With r²SCAN, we obtain for Al1 Pt7 Si2 in #139 an energy above hull of 10 meV/atom, a cohesive energy of 6.02 eV/atom, a states at Fermi level of 0.34 per eV per atom, an unenhanced Sommerfeld coefficient of 8.1 mJ/(mol K²), a density of 15.86 g/cm³ and a formation energy with spin-orbit coupling of -0.716 eV/atom.